alpha-quartz SiO2 (+1.5% uniaxial strain parallel to [0001]) was studied in non-SCC DFTB (tight binding), where its energy relative to the unstrained cell equals 0.586 meV/atom and its uniaxial stress, positive in tension equals 1.012 GPa.

Within DFT-LDA, NaIrTe2 (P63/mmc, no. 194) (-0.75% isotropic strain within the (0001) plane) is found to have an energy relative to the unstrained cell of 1.092 meV/atom and a mean in-plane stress, positive in tension of -0.935 GPa.